[r2SCAN] scandium(III) selenide [Fddd, No. 70], calculated at 600 K: median mean free path (MFP) of heat-conducting phonons = 28 nm, median heat-carrier speed = 2.5 km s⁻¹, median phonon lifetime (heat-carrying modes) = 9.4 ps
[r2SCAN+U] CuCoO3 [R-3], at 300 K: median mean free path (MFP) of heat-conducting phonons = 120 nm, median heat-carrier speed = 4.1 km s⁻¹, median phonon lifetime (heat-carrying modes) = 24 ps
[r2SCAN] Cr3TlS5 [C2/m, No. 12], calculated at 600 K: median mean free path (MFP) of heat-conducting phonons = 3.7 nm, median heat-carrier speed = 2.1 km s⁻¹, median phonon lifetime (heat-carrying modes) = 1.8 ps
[r2SCAN] ilmenite cadmium titanate [R-3, No. 148], calculated at 300 K: median mean free path (MFP) of heat-conducting phonons = 55 nm, median heat-carrier speed = 3.3 km s⁻¹, median phonon lifetime (heat-carrying modes) = 15 ps
[r2SCAN] Sc2O2Se [P6_3/mmc, No. 194], calculated at 300 K: median mean free path (MFP) of heat-conducting phonons = 26 nm, median heat-carrier speed = 3.5 km s⁻¹, median phonon lifetime (heat-carrying modes) = 7.7 ps
[r2SCAN+U] guyanaite (chromium oxyhydroxide) [Pmn2_1, No. 31], calculated at 600 K: median mean free path (MFP) of heat-conducting phonons = 30 nm, median heat-carrier speed = 4.6 km s⁻¹, median phonon lifetime (heat-carrying modes) = 6.0 ps
[r2SCAN] CaTi2O5 [Pbam], at 600 K: median mean free path (MFP) of heat-conducting phonons = 4.6 nm, median heat-carrier speed = 3.7 km s⁻¹, median phonon lifetime (heat-carrying modes) = 1.3 ps
[r2SCAN] Sm2SiO4Se [Pbcm, No. 57], calculated at 600 K: median mean free path (MFP) of heat-conducting phonons = 5.7 nm, median heat-carrier speed = 2.1 km s⁻¹, median phonon lifetime (heat-carrying modes) = 3.0 ps